First-principles data

| Compound | Symmetry | Theory | Result |
|---|---|---|---|
| Sr2Rh6As5 | I4/mmm | r2SCAN | field gradient Vzz (Sr) -2.87 ×10²¹ V/m²; field gradient's asymmetry (Sr) 0.00; quadrupole coupling size (Sr) 21.1 MHz; highest NQR line (Sr) 3.52 MHz |
| SrCrSnP$_{3}$O$_{12}$ | #148 | r2SCAN+U | field gradient Vzz (Cr) -0.30 ×10²¹ V/m²; field gradient's asymmetry (Cr) 0.00; quadrupole coupling size (Cr) 1.09 MHz; highest NQR line (Cr) 0.544 MHz; field gradient Vzz (Sn) -1.27 ×10²¹ V/m²; field gradient's asymmetry (Sn) 0.00 |
| Ag$_{3}$TlNa$_{2}$Cl$_{6}$ | #12 | r2SCAN+rVV10 | field gradient Vzz (Na) 0.122 ×10²¹ V/m²; field gradient's asymmetry (Na) 0.77; quadrupole coupling size (Na) 0.308 MHz; highest NQR line (Na) 0.169 MHz; field gradient Vzz (Tl) 3.58 ×10²¹ V/m²; field gradient's asymmetry (Tl) 0.53 |
| C$_{19}$H$_{13}$Br$_{2}$N$_{3}$O$_{2}$ | #15 | r2SCAN+rVV10 | field gradient Vzz (O) -15.4 ×10²¹ V/m²; field gradient's asymmetry (O) 0.21; quadrupole coupling size (O) 9.53 MHz; highest NQR line (O) 2.83 MHz; field gradient Vzz (Br) 73.0 ×10²¹ V/m²; field gradient's asymmetry (Br) 0.08 |